Simulation summary

A neutral Al vacancy defect (v<sub>Al</sub>) in GaAlS<sub>2</sub>Se (Cm, monoclinic) (vs. pure elements, 30 atoms/cell) was studied in DFT (PBEsol), where its E<sub>f</sub> equals 4.74 eV.
Within DFT (r2SCAN), a neutral Cd vacancy defect (v<sub>Cd</sub>) (site 1 of 4) in Cd<sub>4</sub>HgZn<sub>3</sub>Se<sub>8</sub> (cadmium mercury zinc selenide) (Cm, monoclinic) (vs. pure elements, 32 atoms/cell) is found to have an E<sub>f</sub> of 3.48 eV.
A neutral Ga vacancy defect (v<sub>Ga</sub>) in intermetallic MnPd<sub>2</sub>Ga (P4/mmm, tetragonal) (vs. pure elements, 32 atoms/cell) was studied in DFT (PBEsol), where its E<sub>f</sub> equals 2.01 eV.
A neutral Ta vacancy defect (v<sub>Ta</sub>) (next to 2 Mo and 6 Ta) in intermetallic Ta<sub>7</sub>Mo (Im-3m, cubic) (tantalum-rich, 32 atoms/cell) was studied in DFT (r2SCAN), where its E<sub>f</sub> equals 3.21 eV.
Within r2SCAN+SOC, a neutral Hf vacancy defect (v<sub>Hf</sub>) in HfTiNi<sub>2</sub>Cu<sub>2</sub>Ga<sub>2</sub> (P-4m2, tetragonal) (vs. pure elements, 32 atoms/cell) (remark: doubtful: it includes the strain energy of another functional's geometry) is found to have an E<sub>f</sub> of 0.89 eV.
A neutral Cd-on-Hg antisite defect (Cd<sub>Hg</sub>) (site 2 of 2) in CdHg<sub>2</sub>Zn<sub>3</sub>Te<sub>6</sub> (cadmium mercury zinc telluride) (Cm, monoclinic) (vs. pure elements, 36 atoms/cell) was studied in DFT (r2SCAN), where its E<sub>f</sub> equals -0.74 eV.
Within PET-MAD-S 1.6 (machine-learned potential), the neutral C self-interstitial (C<sub>i</sub>) in Hf<sub>2</sub>Ta<sub>3</sub>NbC<sub>6</sub> (hafnium tantalum niobium carbide) (P-1, triclinic) (vs. pure elements, 24 atoms/cell) is found to have an E<sub>f</sub> of 4.68 eV.
A neutral Ag-on-Pt antisite in Ba4PtAg2 (P-1) (35-atom cell, from the pure elements) was studied in r2SCAN+D3(BJ), where its E<sub>f</sub> equals 1.70 eV.